Computed values

- cubic CrFeSi [F-43m, no. 216]: SevenNet-0 (machine-learned potential) lowest zone-centre optic mode frequency (negative when imaginary) 171.8 cm^-1
- rhombohedral Bi<sub>2</sub>PdPt<sub>2</sub> [R-3m, no. 166], +1% biaxial strain in the (0001) plane: SevenNet-0 (machine-learned potential) lowest zone-centre optic mode frequency (negative when imaginary) 58.07 cm^-1
- tetragonal GeHf<sub>2</sub>O<sub>8</sub>Si [I-4m2, no. 119]: HSE lowest zone-centre optic mode frequency (negative when imaginary) 136.7 cm^-1
- monoclinic Cl<sub>2</sub>Cs<sub>2</sub>F<sub>4</sub>Ti [C2/m, no. 12], at 3 GPa: HSE lowest zone-centre optic mode frequency (negative when imaginary) 43.45 cm^-1
- hexagonal O<sub>9</sub>Sr<sub>4</sub>Ta<sub>2</sub> [P6<sub>3</sub>/m, no. 176]: r²SCAN lowest zone-centre optic mode frequency (negative when imaginary) 41.67 cm^-1
- Ba2V3O9 [P21], +2.25% uniaxial strain along [001]: r²SCAN lowest zone-centre optic mode frequency (negative when imaginary) 48.37 cm^-1
- CaMgLi [I4mm]: GGA-PBEsol lowest zone-centre optic mode frequency (negative when imaginary) 156.0 cm^-1, ab-plane electron-phonon resistivity at room temperature 14.33 μΩ·cm, phonon-limited resistivity along the c axis at room temperature 16.65 μΩ·cm, total EPC strength λ 0.294, mean free path l<sub>e</sub> of conduction electrons at room temperature 10.12 nm
- MgSnCu3Ag [R3m]: GGA-PBEsol lowest zone-centre optic mode frequency (negative when imaginary) 25.01 cm^-1
- orthorhombic CdHg<sub>2</sub>S<sub>3</sub>TeZn [Amm2, no. 38], +2.25% shear strain between [010] and [001]: Stillinger-Weber (force field) lowest zone-centre optic mode frequency (negative when imaginary) 60.16 cm^-1
- trigonal Al<sub>2</sub>BGaP<sub>4</sub> [P3m1, no. 156]: PET-OMAD-S (machine-learned potential) lowest zone-centre optic mode frequency (negative when imaginary) 70.70 cm^-1
- cubic AlPd<sub>3</sub> [Pm-3m, no. 221]: HSE lowest zone-centre optic mode frequency (negative when imaginary) 119.1 cm^-1
- rutile vanadium dioxide [P4<sub>2</sub>/mnm, no. 136], at 2.5 GPa: GGA-PBEsol lowest zone-centre optic mode frequency (negative when imaginary) -237.3 cm^-1
- Al4SiC4 [P63mc], +0.75% uniaxial strain along [11-20]: r2SCAN+D3(BJ)-ATM lowest zone-centre optic mode frequency (negative when imaginary) 84.86 cm^-1, one-third of the trace of the high-frequency dielectric tensor 7.119, isotropically averaged refractive index n(λ → ∞) 2.668
- TiAlSi [P-62m]: PET-OMAD-S (machine-learned potential) lowest zone-centre optic mode frequency (negative when imaginary) 181.0 cm^-1
- monoclinic La<sub>4</sub>PSTe<sub>2</sub> [P2/m, no. 10]: HSE lowest zone-centre optic mode frequency (negative when imaginary) 69.65 cm^-1
- cubic MoVW<sub>2</sub> [Fm-3m, no. 225], on the lattice of Nb2VMo: BEEF-vdW lowest zone-centre optic mode frequency (negative when imaginary) 145.5 cm^-1